silver orthotellurate (R-3)
functional: r2SCAN meta-GGA
unit-cell volume (hexagonal axes): 557.0 Å³
number of formula units Z: 3

Nb2CN (P4/mmm)
functional: GGA-PBE
unit cell volume: 44.08 Å³
number of atoms in the cell: 4

Mg2SiGeAs4 (I-4)
functional: AM05
unit cell volume: 394.3 Å³
number of formula units Z: 2

ZrAl2 (P6/mmm)
functional: r2SCAN meta-GGA
unit cell volume: 53.81 Å³
number of atoms in the cell: 3
volume per atom: 17.94 Å³

LiBaBr2Cl (Cmcm)
functional: r2SCAN meta-GGA
volume of the unit cell: 559.8 Å³
number of atoms in the cell: 20
volume per atom: 27.99 Å³

rock-salt lutetium monosulfide (Fm-3m)
functional: RPBE
unit-cell volume: 158.0 Å³
number of formula units Z: 4

Mg2Ni3Si (P6_3/mmc)
functional: r2SCAN meta-GGA
unit-cell volume (12 atoms): 154.7 Å³
volume per atom: 12.89 Å³

Co5Pt3Ni2 (P4/mmm)
functional: EAM (force field)
cell volume: 121.2 Å³
number of formula units Z: 1